Calculated properties

La3ZnIn2 (P-3m1), (11-20) surface, 8.1 Å film by GGA-PBEsol → surface formation energy 0.86 J m⁻²
C8H14N4S (P-1, #2) by r2SCAN+rVV10 → E(VB) − E(VB−1) 0.00 eV
Cs2Ga3As5O18 (C2/c, #15) by r²SCAN → average partial charge on cesium by Bader partitioning 0.92 e, average partial charge on gallium by Bader partitioning 2.09 e, average partial charge on arsenic by Bader partitioning 2.85 e, average partial charge on oxygen by Bader partitioning -1.24 e
Cs4SiTe4 (P-43n, #218) by r2SCAN+rVV10 → 1D u_rms(Cs) at 298 K 0.186 Å, 1D u_rms(Si) at 298 K 0.142 Å, 1D u_rms(Te) at 298 K 0.172 Å
Sr5Ti2N6 (C2/c), interstitial Ti by r2SCAN with HSE06 band edges (remark: further charges may be stable) → no. of unpaired electrons for defect charge +4 0.00, no. of unpaired electrons for defect charge +3 1, no. of unpaired electrons for defect charge +1 1, no. of unpaired electrons for defect charge 0 2
GeSi7O16 (P3_121, #152) by r²SCAN → mean Ge Bader volume 7.5 Å3, mean Si Bader volume 2.7 Å3, mean O Bader volume 17.4 Å3
CrCa3N4 (Pbca, #61) by r²SCAN → electron DOS mass mde 2.3 mₑ, conduction-band effective DOS at 300 K 9e+19 per cm³, CB1–CB2 separation 0.00 eV, hole effective mass 5.4 mₑ, DOS effective mass m*_DOS (holes) 8.7 mₑ, VB effective density of states at 300 K 6.4e+20 per cm³
ZnCdNaF6 (P4_2nm, #102) by r²SCAN → magnetic moment 0.11 μB per atom
Mo2FeNi6 (C2/m) by r²SCAN → zz component of the Mo electric-field-gradient tensor in its principal axis system 1.95 ×10²¹ V/m², molybdenum electric field gradient (EFG) asymmetry parameter 0.50, magnitude of the Mo quadrupole coupling constant 1.04 MHz, highest Mo NQR frequency 0.297 MHz, zz component of the Fe electric-field-gradient tensor in its principal axis system 1.25 ×10²¹ V/m², iron electric field gradient (EFG) asymmetry parameter 0.06
RhNi2V (Pmmn, #59) by r²SCAN → reflectivity (450 nm) 72 %, reflectivity (550 nm) 70 %, reflectivity (633 nm) 68 %, reflectivity (650 nm) 67 %
TmKSiS4 (P2_1, #4) by r²SCAN → electron DOS mass mde 2.3 mₑ, conduction-band effective DOS at 300 K 8.6e+19 per cm³, CB1–CB2 separation 0.37 eV, hole effective mass 2.1 mₑ, DOS effective mass m*_DOS (holes) 3.6 mₑ, VB effective density of states at 300 K 1.7e+20 per cm³
NiEr2As2 (P6_3/mmc, #194), (10-14) facet, As-terminated, with Er beneath by r²SCAN → directionally averaged tensile surface stress 1.2 N/m
HfO2 (Pca21), Si on Hf's site next to a vacancy of O by HSE → pair binding energy (positive = bound) for Fermi level at the host's own trapped hole's level 0.72 eV, pair binding energy (positive = bound) for EF at midgap 1.40 eV, pair binding energy (positive = bound) for neutral pair from neutral constituents 0.64 eV
Au2SrBaS2F2 (P4mm, #99) by DD-r2SCANH → calculated smallest direct gap 1.607 eV
CsSbO2 (C2/c, #15) by r²SCAN → magnitude of the Sb quadrupole coupling constant 494 MHz, highest Sb NQR frequency 140 MHz, zz component of the O electric-field-gradient tensor in its principal axis system 7.97 ×10²¹ V/m², oxygen electric field gradient (EFG) asymmetry parameter 0.43, magnitude of the O quadrupole coupling constant 4.94 MHz, highest O NQR frequency 1.43 MHz
TiNi15Si4 (P4/mmm) by r²SCAN → formation energy per atom -0.44 eV/atom
PaCr2CuO8 (I-4m2, #119) by HSE → largest unsigned sphere-projected magnetic moment among chromium sites 1.48 μB
P-1 HfZrO4(101) [baddeleyite (-101)] on P21/c GeS2(001) by r2SCAN+rVV10 → work of separation 0.34 J m⁻², shortest film–substrate distance 1.87 Å, interface dipole -0.37 eV
ScLaS2 (R-3m, #166), on the lattice of LaYS2 by r²SCAN → calculated bandgap 0.00 eV
In4YLa3 (P4/mmm, #123), +4.5% uniaxial strain along [100], other dimensions held by MACE-MPA-0 (machine-learned potential) → strain-induced change in total energy 9.448 meV/atom, longitudinal stress in uniaxial tension (+) or compression (−) 2.098 GPa
Ga2Mg2SrN4 (Cm, #8) by r²SCAN → zz component of the Sr electric-field-gradient tensor in its principal axis system -0.87 ×10²¹ V/m², strontium electric field gradient (EFG) asymmetry parameter 0.81, magnitude of the Sr quadrupole coupling constant 6.39 MHz, highest Sr NQR frequency 1.01 MHz
cuspidine-type Ga2Nd4O9 by r²SCAN → conduction-band effective mass 0.50 mₑ
C9H8MgN2O6 (Cc, #9) by HSE → calculated bandgap 4.51 eV
BiTiS2 (P-6m2, #187) by DFT-LDA → formation energy per atom -1.11 eV/atom
CaRu2C2 (I4/mmm), (100) surface, 5.7 Å film by HISS+SOC (remark: doubtful: it includes the strain energy of another functional's geometry) → surface formation energy 1.45 J m⁻²
AlRu6Ti5 (Immm, #71), (011) facet by r²SCAN → workfunction 3.91 eV
WK3Cl2F6 (P-3m1, #164) by r2SCAN+U → calculated bandgap 2.17 eV
CuAg3O2 (R-3m, #166), (11-20) facet, terminated by half a layer of Ag, with AgCuO2 beneath, from the bulk band edges by r²SCAN → surface ionization energy 4.31 eV
TaCeBa2O6 (C2/m, #12) by r2SCAN+U → formation energy per atom -3.49 eV/atom
CsAuHgS2 (Cmme) by evGW@r2SCAN → calculated smallest direct gap 3.274 eV
InCo3Ti2 (P-3m1, #164) by r²SCAN → shear modulus 90.7 GPa, Young's modulus 229 GPa, Poisson ratio (ν) 0.26, crystal density 7.83 g/cm^3, bulk modulus B 159 GPa, universal elastic anisotropy (AU) 0.09
CaSrSb2As2 (Pm, #6) by r2SCAN+rVV10 → Sb 5s orbital occupancy per atom 1.8, occupied Sb 5s band centre relative to EF -9.09 eV, Sb 5p orbital occupancy per atom 3.7, occupied Sb 5p band centre relative to EF -2.58 eV, As 4s orbital occupancy per atom 1.8, occupied As 4s band centre relative to EF -10.87 eV